Simulation summary

According to r2SCAN+rVV10, Mo(110) on CaTiO3(100) (orthorhombic perovskite structure) (remark: this method failed a lab check: a work of adhesion's change between two substrates) has a work of separation of 2.03 J m-2, a work of adhesion (lesser of the work of separation and twice the metal surface energy) of 2.03 J m-2 and an equilibrium contact angle of 113 °.
At the r2SCAN+rVV10 level, Pm-3m YbPd(110) on F-43m InAs(110) (remark: this method failed a lab check: work of separation) shows a work of separation of 1.68 J m-2.
At the r2SCAN+rVV10 level, Fm-3m Ag(111) on R-3c AlF3(01-12) (remark: this method failed a lab check: work of separation) shows a work of separation of 0.358 J m-2.
According to r2SCAN+rVV10, Hf₅Al₃N(0001) deposited on InSe(0001) (P6₃/mmc) (remark: this method failed a lab check: work of separation) has a work of separation of 2.29 J m-2.
According to r2SCAN+rVV10, Ti₃Al(101̄0) deposited on BeO(112̄0) (remark: this method failed a lab check: work of separation) has a work of separation of 1.16 J m-2.
At the r2SCAN+rVV10 level, Nb₄O₅(100) deposited on BeS(110) (remark: this method failed a lab check: work of separation) shows a work of separation of 2.15 J m-2.
According to r2SCAN+rVV10, Li₃As(101̄0) deposited on WSe₂(0001), coincidence cell 2 has a work of separation of 0.297 J m-2, a shortest nearest-neighbor distance across the interface of 2.62 Å and an interface dipole of -0.828 eV.
At the r2SCAN+rVV10 level, Ag₂O(110) deposited on InBr(110) shows a work of separation of 1.16 J m-2, a shortest nearest-neighbor distance across the interface of 2.18 Å and an interface dipole of -0.60 eV.
At the r2SCAN+rVV10 level, triclinic HfZrO₄(101) [baddeleyite (-101)] deposited on As₂Se₃(010) shows a work of separation of 0.62 J m-2, a shortest nearest-neighbor distance across the interface of 1.87 Å and an interface dipole of -0.67 eV.
According to r2SCAN+rVV10, TaSi₂(101̄0) deposited on CaMoO₄(112) (remark: this method failed a lab check: work of separation) has a work of separation of 1.27 J m-2.
According to r2SCAN+rVV10, P-3m1 Hf2N2S(0001) on 4H SiC(0001)A has a work of separation of 4.51 J m-2, a shortest nearest-neighbor distance across the interface of 1.75 Å and an interface dipole of 1.48 eV.
At the r2SCAN+rVV10 level, Si(110) deposited on ZnGeN₂(010), coincidence cell 2 shows a work of separation of 2.85 J m-2, a shortest nearest-neighbor distance across the interface of 1.76 Å and an interface dipole of 0.282 eV.
According to r2SCAN+rVV10, 2L-PtO₂ has a work of separation of 0.422 J m-2, a tangential stiffness of 48.3 GPa/nm and a van der Waals gap (nucleus to nucleus) of 2.28 Å.
At the r2SCAN+rVV10 level, Hf₂Te(001) deposited on Ag₃AsSe₃(112̄0) (remark: this method failed a lab check: work of separation) shows a work of separation of 0.90 J m-2.
At the r2SCAN+rVV10 level, Hf₂Te(100) deposited on Ru(101̄1) shows a work of separation of 3.61 J m-2, a shortest nearest-neighbor distance across the interface of 2.49 Å and a ΔΦ (Hf₂Te relative to Ru) of -0.881 eV.
At the r2SCAN+rVV10 level, P42/m PdS(110) on I41/amd HfSiO4(101) shows a work of separation of 0.507 J m-2, a shortest nearest-neighbor distance across the interface of 2.61 Å and an interface dipole of 0.301 eV.